Simulation summary

At the r2SCAN level, VCr2C (Cmcm) shows a second-order elastic constant C44 of 149 GPa, a second-order elastic constant C55 of 203 GPa and a second-order elastic constant C66 of 178 GPa.
According to r2SCAN+U+rVV10, C10H16CoO10 (P-1) (remark: without LO-TO splitting) has a top zone-centre optical mode of 3573 1/cm.
At the r2SCAN level, HfSi6 (Pmma) shows a calculated density of 4.66 g/cm3, a formation energy with respect to competing phases of 236 meV atom⁻¹, a crystal binding energy relative to isolated atoms of 4.92 eV atom⁻¹ and a DOS(EF) of 0.28 per eV per atom.
According to r2SCAN, AuGeP (R3m) has a mean net atomic charge of Au from Bader analysis of -0.18 e, a mean net atomic charge of Ge from Bader analysis of 0.68 e and a mean net atomic charge of P from Bader analysis of -0.50 e.
According to r2SCANh, RbAuPo (P63/mmc) has a net spin moment of 0.00 μB/atom.
At the r2SCAN level, AgIn4AlSe8 (P-42m) shows an average volume per atom of 28.5 Å^3/atom.
According to DSH, BaB2ZrO6 (R-3) has a theoretical smallest direct gap of 8.079 eV.
At the r2SCAN level, amorphous Co69Ta17Sc14 (remark: a learned potential made the glass) shows a mass density (ρ) of 9.583 g/cm3, a mean coordination of 12.375, an average nearest-neighbor bond length of 2.677 Å and a formation energy E_f of -0.011 eV atom⁻¹.
At the r2SCAN level, ScRuIn (Cmcm) shows a 3d-projected local density of states at the Fermi level per eV per scandium atom of 0.24, a 4d-projected local density of states at the Fermi level per eV per ruthenium atom of 0.18, a 5s-projected local density of states at the Fermi level per eV per indium atom of 0.033 and a 5p-projected local density of states at the Fermi level per eV per indium atom of 0.10.
At the r2SCAN+rVV10 level, C4H14CuK2N6O8 (P21/c) shows a theoretical Eg^dir of 2.76 eV.
At the rev-vdW-DF2 level, PtSeS (P2/m) shows a mixing energy relative to PtS2 and PtSe2 in the R-3m structure of 4.623 meV atom⁻¹.
At the r2SCAN shifted to the HSE06 gap level, BiCm3Sn4O14 (R-3m) shows a static index of refraction (electronic only) of 2.06, an ε∞ of 4.25, a real refractive index (589 nm) of 2.10, a Δn(λ → ∞) of 0.018, a birefringence Δn at 589 nm of 0.021 and a reciprocal dispersive power of 35.
At the HSE06 level, CdZnGe2As4 (I-4) shows an average volume per atom of 24.0 Å^3/atom.
According to r2SCAN, YInGa2 (P4/mmm) has a zz component of the Ga electric-field-gradient tensor in its principal axis system of 7.39 ×10²¹ V/m², an asymmetry parameter of the electric field gradient at Ga of 0.23, an absolute value of the nuclear quadrupole coupling constant of gallium of 30.5 MHz and a highest-frequency Ga NQR line of 15.4 MHz.
According to HSE06, Mg2FeRuO6 (R3) has a theoretical bandgap of 2.49 eV.
At the r2SCAN level, Y3Au5Al6 (Pmmn) shows a theoretical bandgap of 0.00 eV.